First-principles data

r²SCAN+rVV10 run on orthorhombic NaLaCdTe3 (space group Cmcm) finished: principal EFG component Vzz at the Na site = 0.31 ×10²¹ V/m², sodium electric field gradient (EFG) asymmetry parameter = 0.86, magnitude of e²qQ/h at the Na site = 0.776 MHz, highest-frequency Na NQR line = 0.433 MHz, principal EFG component Vzz at the La site = 6.99 ×10²¹ V/m², lanthanum electric field gradient (EFG) asymmetry parameter = 0.05
DFT-r2SCAN run on orthorhombic NiPt2Zn (space group Cmmm) finished: principal EFG component Vzz at the Ni site = -1.63 ×10²¹ V/m², nickel electric field gradient (EFG) asymmetry parameter = 0.61, magnitude of e²qQ/h at the Ni site = 6.39 MHz, highest-frequency Ni NQR line = 3.39 MHz, principal EFG component Vzz at the Zn site = -2.35 ×10²¹ V/m², zinc electric field gradient (EFG) asymmetry parameter = 0.61
r²SCAN+rVV10 run on monoclinic Y6RuTe5 (space group C2/m) finished: principal EFG component Vzz at the Ru site = -8.41 ×10²¹ V/m², ruthenium electric field gradient (EFG) asymmetry parameter = 0.30, magnitude of e²qQ/h at the Ru site = 93.5 MHz, highest-frequency Ru NQR line = 27.6 MHz
DFT-r2SCAN run on tetragonal YFeGe (space group I4/mmm) finished: principal EFG component Vzz at the Y site = -0.99 ×10²¹ V/m², yttrium electric field gradient (EFG) asymmetry parameter = 0.00, principal EFG component Vzz at the Fe site = -0.85 ×10²¹ V/m², iron electric field gradient (EFG) asymmetry parameter = 0.67, principal EFG component Vzz at the Ge site = 3.74 ×10²¹ V/m², germanium electric field gradient (EFG) asymmetry parameter = 0.00
DFT-r2SCAN run on VCoGa (space group P-62m) finished: principal EFG component Vzz at the V site = -4.49 ×10²¹ V/m², vanadium electric field gradient (EFG) asymmetry parameter = 0.86, magnitude of e²qQ/h at the V site = 5.65 MHz, highest-frequency V NQR line = 1.12 MHz, principal EFG component Vzz at the Ga site = 7.76 ×10²¹ V/m², gallium electric field gradient (EFG) asymmetry parameter = 0.07
DFT-r2SCAN run on monoclinic GdAg2O4 (space group C2/c) finished: principal EFG component Vzz at the Gd site = 2.37 ×10²¹ V/m², gadolinium electric field gradient (EFG) asymmetry parameter = 0.05, magnitude of e²qQ/h at the Gd site = 72.9 MHz, highest-frequency Gd NQR line = 36.5 MHz
DFT-r2SCAN run on tetragonal La5AgSn2 (space group I4/mmm) finished: principal EFG component Vzz at the Sn site = 8.59 ×10²¹ V/m², tin electric field gradient (EFG) asymmetry parameter = 0.45
r²SCAN+rVV10 run on monoclinic ordered Cs0.5Rb1.5TlBr3 (space group C2/m) finished: principal EFG component Vzz at the Cs site = -2.15 ×10²¹ V/m², cesium electric field gradient (EFG) asymmetry parameter = 0.24, magnitude of e²qQ/h at the Cs site = 0.178 MHz, highest-frequency Cs NQR line = 0.038 MHz, principal EFG component Vzz at the Tl site = -0.86 ×10²¹ V/m², thallium electric field gradient (EFG) asymmetry parameter = 0.96